Computed values

monoclinic RhSb3Se4S4 (space group C2/m) | HSE06+D3(BJ) (remark: doubtful: it includes the strain energy of another functional's geometry) | formation energy per atom -0.31 eV/atom
rhombohedral Au4PdY (space group R3m) | HISS | electronic DOS in a window of about ±0.2 eV centered on the Fermi energy 0.412 states/eV per atom
largely disordered Be3Pt gate on Al2O3 | r²SCAN with HSE06 band edges (remark: a learned potential made the glass; doubtful) | Schottky barrier height for holes 4.297 eV
trigonal CrNiCl6 (space group P-31m) | r²SCAN+U+rVV10 | 3d-projected local density of states at the Fermi level per eV per nickel atom 0.51 | 3d-projected local density of states at the Fermi level per eV per chromium atom 0.44 | 3p-projected local density of states at the Fermi level per eV per chlorine atom 0.56
orthorhombic Zr3Nb (space group Pmm2) | HSE06 (remark: doubtful: it includes the strain energy of another functional's geometry) | formation energy per atom 0.15 eV/atom
monoclinic Np2LaK3Te6 (space group C2/m) | r²SCAN+rVV10 | opposite-spin valence band edge below the VBM 0.91 eV | opposite-spin CBM relative to the overall CBM 0.30 eV
monoclinic RuW3Ta6 (space group P2_1/m) | r2SCAN | Ta–Ru nearest-neighbor distance 2.73 angstrom | Ta–W nearest-neighbor distance 2.75 angstrom | NN Ta–Ta separation 2.81 angstrom
rhombohedral Sc2GeS(10-11) (space group R-3m), terminated by half a plane of S over Sc | r2SCAN | directionally averaged tensile surface stress 0.3 N/m
orthorhombic Ta2Ba5O10 (space group Cmc2_1) | r²SCANh | volume per atom 17.1 Å^3/atom
CoPtZnAl (space group F-43m) | r2SCAN (remark: metallic, and in good metals electrons carry most of the heat) | Pugh's ratio B/G 2.39 | longitudinal speed of sound 4.96 km/s | shear sound velocity 2.57 km/s | v_m 2.88 km/s | Debye temperature 363 K | theoretical minimum κ_L 1.0 W/m-K
trigonal chromium(III) selenide(0001) (space group P-31c) | r2SCAN | surface formation energy 0.62 J m⁻²
trigonal Mo3ZrS6Te2 (space group P3m1) | BEEF-vdW | net magnetic moment μ 0.01 μB per atom
monoclinic magnesium ultraphosphate (space group P2_1/c) | r2SCAN | highest longitudinal-optic (LO) polar mode frequency 1424 1/cm
tetragonal Mg2SSe (space group I-42d), (001)-plane biaxial strain: -3% | PBEsol (remark: without LO-TO splitting) | maximum zone-center phonon frequency (no LO-TO splitting) 349 1/cm
barite-type barium chromate(001), terminated by O over O and Ba | r2SCAN | Δz of surface O (positive away from the slab center) 0.03 angstrom
Sr2Pb (space group Pnma) | r²SCAN with spin–orbit coupling (remark: The undoped crystal's own electrons and holes change the coefficient by 10 μV/K or more up to 10¹⁹ per cm³ at 600 K and up to 10²⁰ at 900 K, and the second set's often at heavier doping and lower temperature too. Those values, of which some even have their sign reversed, hang on the gap, and on giving electrons and holes the same relaxation time. r2SCAN usually makes a gap too narrow. HSE06 gives these bands a gap of 0.12 eV) | intrinsic c-axis conductivity normalised by the relaxation time τ at 900 K 0.67 ×10¹⁸ per Ω m s